DFT results

formula, symmetry, method, result
Rb2Hg3Ti2S8, P-1, PET-MAD-S 1.6 (machine-learned potential), cell volume V (Z = 1) 421.1 Å³
Sc12Co6Pt, Im-3, r²SCAN, cell volume V (38 atoms) 701.5 Å³
LiLuF4, I41/a, HSE, cell volume V (Z = 4) 279.1 Å³
Mg2CuO2Cl2, I4/mmm, GGA-PBEsol, unit cell volume 205.8 Å³; number of formula units Z 2
Cs8MoAs14S4, C2, r2SCAN+rVV10, unit-cell volume (54 atoms) 2067 Å³
Hf2ZnAl, Amm2, SOGGA, conventional cell volume 144.5 Å³; number of atoms in the cell 8
VAu, P21/m, TM, unit cell volume (Z = 2) 61.12 Å³
Tb2Ni6ZnAl8Si, Cmmm, r²SCAN, volume of the conventional unit cell 536.0 Å³; number of formula units Z 2